Calculated properties

Compound & Symmetry & Functional & Remark & Result \\
\hline
SnGeSi4N8 & R3m & PBE & doubtful & harmonic mean of the directional hole effective masses 1.221 m0 \\
FePaO4 & I41/amd & PET-OMat, quasi-harmonic to first order (on a structure that the potential relaxed and DFT didn't) & - & mean linear thermal expansivity at 300 K calculated with a machine-learned force field (MLFF) 3.7 ×10⁻⁶ K⁻¹; mean linear thermal expansion coefficient from 300 to 1000 K predicted by a machine-learning potential 4.8 ×10⁻⁶ K⁻¹; Grüneisen parameter γ at 300 K (MLIP) 0.83; linear thermal expansion coefficient along the a axis at 300 K from a machine-learning potential 2.5 ×10⁻⁶ K⁻¹; α$_b$ (300 K, MLIP) 2.5 ×10⁻⁶ K⁻¹; thermal expansion coefficient along the c axis at 300 K from a machine-learned potential 6.3 ×10⁻⁶ K⁻¹ \\
RbHTeO3 & P1 & PBEsol, static, by perturbation theory & - & static powder SHG coefficient 8.11 pm/V; largest static nonlinear optical coefficient d for parallel polarisations 19.02 pm/V \\
YBC & #63 & PBEsol & - & crystal density 4.92 g/cm³; D(E$_F$) 0.18 per eV per atom \\